First-principles data

| crystal | space group | theory | remark | result |
|---|---|---|---|---|
| tetragonal Ga2RhCo | P4/mmm | r2SCAN | - | magnetic moment 0.00 μB/formula unit |
| orthorhombic GaCl2F | Immm | r2SCAN+rVV10 | - | magnetic moment per formula unit 0.00 μB |
| cubic Fe3ReN | Pm-3m | rSCAN | another spin order may be lower | magnetic moment per formula unit 6.68 μB |
| hexagonal ThNa2As2 | P63/mmc | r2SCAN | - | magnetic moment 0.00 μB per formula unit |
| orthorhombic Sc2Sr2O5 | Cmcm | PBE0 | - | net magnetic moment 0.00 μB/formula unit |
| ThIrSi3 | I4mm | r2SCAN | - | net moment 0.00 μB/formula unit |
| tetragonal ZnMnS2 | P4/mmm | r2SCAN | another spin order may be lower | magnetic moment 4.75 μB per formula unit |
| orthorhombic Ga2RuLa | Pnma | r2SCAN+rVV10 | - | total magnetic moment per formula unit 0.00 μB |
| cementite (triiron carbide) | Pnma | r2SCAN | - | magnetic moment 7.01 μB/formula unit |
| tetragonal MnCaBaO4 | I4mm | r2SCAN-L | - | magnetic moment per formula unit 0.00 μB |
| Cs2Dy2SeS3 | R-3m | r2SCAN+rVV10 | 4f moments left out | net moment per formula unit 0.00 μB |
| trigonal Hf2O | P-31m | r2SCAN | - | magnetic moment 0.00 μB per formula unit |